Calculated properties

r²SCAN shifted to the HSE06 gap run on Rb₂NaDyF₆ in Fm3̄m finished: onset of direct absorption at 10 per μm = 9.81 eV, direct absorption at 589 nm = 0.00 per μm, efficiency of an ideal solar cell 0.5 μm thick by direct absorption = 0.0 %